DFT results

According to r2SCAN with spin–orbit coupling, orthorhombic CaCu2O4 [Pmna] (remark: The undoped crystal's own electrons and holes change the coefficient by 10 μV/K or more up to 10¹⁹ per cm³ at 900 K, and the second set's often at heavier doping and lower temperature too. Those values, of which some even have their sign reversed, hang on the gap, and on giving electrons and holes the same relaxation time. r2SCAN usually makes a gap too narrow) has an undoped electrical conductivity over relaxation time along the a axis at 600 K of 0.00059 ×10¹⁸ per Ω m s, an undoped electrical conductivity over relaxation time along the a axis at 900 K of 0.041 ×10¹⁸ per Ω m s, a relaxation-time-normalized electrical conductivity of the undoped crystal parallel to the b axis at 600 K of 0.00011 ×10¹⁸ per Ω m s, a relaxation-time-normalized electrical conductivity of the undoped crystal parallel to the b axis at 900 K of 0.0062 ×10¹⁸ per Ω m s, an undoped electrical conductivity over relaxation time along the c axis at 600 K of 0.00016 ×10¹⁸ per Ω m s and an undoped electrical conductivity over relaxation time along the c axis at 900 K of 0.012 ×10¹⁸ per Ω m s.
According to HSE06 with spin–orbit coupling, orthorhombic BiIn2S4 [Imma] has an electrical conductivity per relaxation time σ/τ of the undoped material at 300 K of 200 ×10¹⁸ per Ω m s, an electrical conductivity per relaxation time σ/τ of the undoped material at 600 K of 200 ×10¹⁸ per Ω m s and an electrical conductivity per relaxation time σ/τ of the undoped material at 900 K of 200 ×10¹⁸ per Ω m s.
According to r2SCAN with spin–orbit coupling, monoclinic S4SeSn5 [C2/m] (remark: The undoped crystal's own electrons and holes change the coefficient by 10 μV/K or more up to 10¹⁹ per cm³ at 300 K, up to 10²⁰ at 600 K and up to 10²⁰ at 900 K, and the second set's often at heavier doping and lower temperature too. Those values, of which some even have their sign reversed, hang on the gap, and on giving electrons and holes the same relaxation time. r2SCAN usually makes a gap too narrow. HSE06 gives these bands a gap of 0.13 eV) has an undoped σ/τ along the least conducting axis at 300 K of 0.65 ×10¹⁸ per Ω m s, an undoped σ/τ along the least conducting axis at 600 K of 5.7 ×10¹⁸ per Ω m s and an undoped σ/τ along the least conducting axis at 900 K of 14 ×10¹⁸ per Ω m s.
According to r2SCAN with spin–orbit coupling, tetragonal Ca2GeMg2Si [P4mm] (remark: The undoped crystal's own electrons and holes change the coefficient by 10 μV/K or more up to 10¹⁸ per cm³ at 300 K, up to 10¹⁹ at 600 K and up to 10²⁰ at 900 K, and the second set's often at heavier doping and lower temperature too. Those values hang on the gap, and on giving electrons and holes the same relaxation time. r2SCAN usually makes a gap too narrow. HSE06 gives these bands a gap of 0.45 eV) has an undoped electrical conductivity over relaxation time along the a axis at 300 K of 0.029 ×10¹⁸ per Ω m s, an undoped electrical conductivity over relaxation time along the a axis at 600 K of 1.2 ×10¹⁸ per Ω m s, an undoped electrical conductivity over relaxation time along the a axis at 900 K of 5.2 ×10¹⁸ per Ω m s, an undoped electrical conductivity over relaxation time along the c axis at 300 K of 0.0054 ×10¹⁸ per Ω m s, an undoped electrical conductivity over relaxation time along the c axis at 600 K of 0.30 ×10¹⁸ per Ω m s and an undoped electrical conductivity over relaxation time along the c axis at 900 K of 1.4 ×10¹⁸ per Ω m s.
At the HSE06 with spin–orbit coupling level, monoclinic As3Cd2PSi2 [C2] shows an intrinsic σ/τ along the most conductive axis at 900 K of 0.00012 ×10¹⁸ per Ω m s, an undoped σ/τ along the second-best conducting axis at 900 K of 0.00011 ×10¹⁸ per Ω m s and an undoped σ/τ along the least conducting axis at 900 K of 8.9e-05 ×10¹⁸ per Ω m s.
According to r2SCAN with spin–orbit coupling, monoclinic BiO3Sr [P2_1/c] (remark: The undoped crystal's own electrons and holes change the coefficient by 10 μV/K or more up to 10¹⁸ per cm³ at 600 K and up to 10¹⁹ at 900 K, and the second set's often at heavier doping and lower temperature too. Those values, of which some even have their sign reversed, hang on the gap, and on giving electrons and holes the same relaxation time. r2SCAN usually makes a gap too narrow. HSE06 gives these bands a gap of 1.06 eV) has an electrical conductivity per relaxation time σ/τ of the undoped material at 600 K of 0.023 ×10¹⁸ per Ω m s and an electrical conductivity per relaxation time σ/τ of the undoped material at 900 K of 0.30 ×10¹⁸ per Ω m s.
At the HSE06 with spin–orbit coupling level, monoclinic AuSbTe [C2/c] shows an electrical conductivity per relaxation time σ/τ of the undoped material at 300 K of 0.0035 ×10¹⁸ per Ω m s, an electrical conductivity per relaxation time σ/τ of the undoped material at 600 K of 0.44 ×10¹⁸ per Ω m s and an electrical conductivity per relaxation time σ/τ of the undoped material at 900 K of 2.7 ×10¹⁸ per Ω m s.
According to HSE06 with spin–orbit coupling, monoclinic As3SbSe6 [P2_1/m] has an intrinsic σ/τ along the most conductive axis at 600 K of 0.0029 ×10¹⁸ per Ω m s, an intrinsic σ/τ along the most conductive axis at 900 K of 0.091 ×10¹⁸ per Ω m s, an undoped σ/τ along the second-best conducting axis at 600 K of 0.00087 ×10¹⁸ per Ω m s, an undoped σ/τ along the second-best conducting axis at 900 K of 0.023 ×10¹⁸ per Ω m s, an undoped σ/τ along the least conducting axis at 600 K of 0.00026 ×10¹⁸ per Ω m s and an undoped σ/τ along the least conducting axis at 900 K of 0.0078 ×10¹⁸ per Ω m s.
According to r2SCAN with spin–orbit coupling, tetragonal calcium carbide [I4/mmm] has an undoped electrical conductivity over relaxation time along the a axis at 900 K of 0.00039 ×10¹⁸ per Ω m s and an undoped electrical conductivity over relaxation time along the c axis at 900 K of 0.00062 ×10¹⁸ per Ω m s.
At the HSE06 with spin–orbit coupling level, orthorhombic BaS2Te [Imm2] shows an undoped electrical conductivity over relaxation time along the a axis at 900 K of 0.00028 ×10¹⁸ per Ω m s, a relaxation-time-normalized electrical conductivity of the undoped crystal parallel to the b axis at 900 K of 0.00022 ×10¹⁸ per Ω m s and an undoped electrical conductivity over relaxation time along the c axis at 900 K of 0.00014 ×10¹⁸ per Ω m s.
At the r2SCAN with spin–orbit coupling level, tetragonal BiLaO2Te [I4mm] (remark: The undoped crystal's own electrons and holes change the coefficient by 10 μV/K or more up to 10¹⁸ per cm³ at 600 K and up to 10¹⁹ at 900 K, and the second set's often at heavier doping and lower temperature too. Those values hang on the gap, and on giving electrons and holes the same relaxation time. r2SCAN usually makes a gap too narrow. HSE06 gives these bands a gap of 1.01 eV) shows an undoped electrical conductivity over relaxation time along the a axis at 600 K of 0.0081 ×10¹⁸ per Ω m s, an undoped electrical conductivity over relaxation time along the a axis at 900 K of 0.18 ×10¹⁸ per Ω m s, an undoped electrical conductivity over relaxation time along the c axis at 600 K of 0.0015 ×10¹⁸ per Ω m s and an undoped electrical conductivity over relaxation time along the c axis at 900 K of 0.043 ×10¹⁸ per Ω m s.
According to r2SCAN with spin–orbit coupling, YRh3Si2 [Imma] (remark: The undoped crystal's own electrons and holes change the coefficient by 10 μV/K or more up to 10²¹ per cm³ at 300 K, up to 10²¹ at 600 K and up to 10²¹ at 900 K, and the second set's often at heavier doping and lower temperature too. Those values hang on the overlap, and on giving electrons and holes the same relaxation time) has an electrical conductivity per relaxation time σ/τ of the undoped material at 300 K of 150 ×10¹⁸ per Ω m s, an electrical conductivity per relaxation time σ/τ of the undoped material at 600 K of 150 ×10¹⁸ per Ω m s and an electrical conductivity per relaxation time σ/τ of the undoped material at 900 K of 150 ×10¹⁸ per Ω m s.
At the r2SCAN with spin–orbit coupling level, rhombohedral BiKSe2 [R-3m] (remark: The undoped crystal's own electrons and holes change the coefficient by 10 μV/K or more up to 10¹⁹ per cm³ at 900 K, and the second set's often at heavier doping and lower temperature too. Those values, of which some even have their sign reversed, hang on the gap, and on giving electrons and holes the same relaxation time. r2SCAN usually makes a gap too narrow. HSE06 gives these bands a gap of 1.17 eV) shows an electrical conductivity per relaxation time σ/τ of the undoped material at 600 K of 0.0018 ×10¹⁸ per Ω m s and an electrical conductivity per relaxation time σ/τ of the undoped material at 900 K of 0.062 ×10¹⁸ per Ω m s.
According to r2SCAN with spin–orbit coupling, Sb4Te3Se3 [Cm] (remark: The undoped crystal's own electrons and holes change the coefficient by 10 μV/K or more up to 10¹⁸ per cm³ at 300 K, up to 10¹⁹ at 600 K and up to 10²⁰ at 900 K, and the second set's often at heavier doping and lower temperature too. Those values hang on the gap, and on giving electrons and holes the same relaxation time. r2SCAN usually makes a gap too narrow. HSE06 gives these bands a gap of 0.06 eV) has an electrical conductivity per relaxation time σ/τ of the undoped material at 300 K of 0.29 ×10¹⁸ per Ω m s, an electrical conductivity per relaxation time σ/τ of the undoped material at 600 K of 1.0 ×10¹⁸ per Ω m s and an electrical conductivity per relaxation time σ/τ of the undoped material at 900 K of 2.6 ×10¹⁸ per Ω m s.
At the r2SCAN with spin–orbit coupling level, BiInS2 [C2/m] (remark: The undoped crystal's own electrons and holes change the coefficient by 10 μV/K or more up to 10²⁰ per cm³ at 300 K, up to 10²⁰ at 600 K and up to 10²⁰ at 900 K, and the second set's often at heavier doping and lower temperature too. Those values hang on the overlap, and on giving electrons and holes the same relaxation time. r2SCAN can close a real gap. HSE06 gives these bands no gap) shows an electrical conductivity per relaxation time σ/τ of the undoped material at 300 K of 32 ×10¹⁸ per Ω m s, an electrical conductivity per relaxation time σ/τ of the undoped material at 600 K of 34 ×10¹⁸ per Ω m s and an electrical conductivity per relaxation time σ/τ of the undoped material at 900 K of 38 ×10¹⁸ per Ω m s.
At the r2SCAN with spin–orbit coupling level, hexagonal-diamond germanium [P6_3/mmc] (remark: The undoped crystal's own electrons and holes change the coefficient by 10 μV/K or more up to 10¹⁹ per cm³ at 300 K, up to 10¹⁹ at 600 K and up to 10²⁰ at 900 K, and the second set's often at heavier doping and lower temperature too. Those values, of which some even have their sign reversed, hang on the gap, and on giving electrons and holes the same relaxation time. r2SCAN can close a real gap. HSE06 gives these bands a gap of 0.29 eV) shows an undoped electrical conductivity over relaxation time along the a axis at 300 K of 0.78 ×10¹⁸ per Ω m s, an undoped electrical conductivity over relaxation time along the a axis at 600 K of 2.4 ×10¹⁸ per Ω m s, an undoped electrical conductivity over relaxation time along the a axis at 900 K of 5.0 ×10¹⁸ per Ω m s, an undoped electrical conductivity over relaxation time along the c axis at 300 K of 0.12 ×10¹⁸ per Ω m s, an undoped electrical conductivity over relaxation time along the c axis at 600 K of 0.65 ×10¹⁸ per Ω m s and an undoped electrical conductivity over relaxation time along the c axis at 900 K of 2.6 ×10¹⁸ per Ω m s.